Crystal  Space group  Case  Method  Unrelaxed E$_{form}$ [eV]  Total moment difference (final − initial) [μ_B]
Ca$_2$V$_2$O$_7$(O$_2$)  C2/c, #15  neutral vanadium monovacancy (v$_\text{V}$), vanadium chemical potential at its upper limit  r²SCAN  17.22  1
Sr$_2$Pt$_2$In  C2/c, #15  neutral Sr monovacancy (V$_\text{Sr}$), strontium chemical potential at its upper limit  r²SCAN  2.91  0.0